First-principles data

compound; symmetry; method; compression modulus [GPa]
Zr₄CN₃; Pm3̄m, cubic; r²SCAN; 257
BaAu₂Zn₅; Immm, orthorhombic; r²SCAN; 65
RbTe₄; P2₁/c, monoclinic; r2SCAN+rVV10; 18
Be₂Zn₃Se₄Te; R3m, rhombohedral; PET-MAD-S 1.6 (machine-learned potential); 61